Simulation summary

crystal & space group & theory & remark & result \\
\hline
La₃Si₂O₇Cl₃ & P2₁, monoclinic & DFT (r2SCAN) & - & effective mass of electrons 34.00 m_0 \\
NiIr7 & Fm-3m & BEEF-vdW & without LO-TO splitting & ω_max(Γ) 203 cm^-1 \\